First-principles data

With r2SCAN meta-GGA, we obtain for Pd9Cu2Bi (P4/mmm) a reflectivity at 450 nm of 60 %, a reflectivity at 550 nm of 64 %, a reflectivity at 633 nm of 66 % and a reflectivity at 650 nm of 67 %.